First-principles data

Ba2Mg3Ga (space group R-3m) by r²SCAN → resistivity times mean free path, ρλ (along c) 16.11 10⁻¹⁶ Ω m²
BaGe2Si2 (space group P-3m1) by r²SCAN → resistivity times mean free path, ρλ (along c) 35.66 10⁻¹⁶ Ω m²
tetragonal Nb2Pd (space group P4/nmm, no. 129) by GGA-PBEsol (remark: doubtful) → resistivity times mean free path, ρλ (along c) 14.37 10⁻¹⁶ Ω m²
hexagonal Ga3Rh2Y (space group P6/mmm, no. 191) by GGA-PBEsol (remark: doubtful) → resistivity times mean free path, ρλ (along c) 8.554 10⁻¹⁶ Ω m²
tetragonal Sc2Zn2Zr (space group I4/mmm, no. 139) by GGA-PBEsol → resistivity times mean free path, ρλ (along c) 20.29 10⁻¹⁶ Ω m²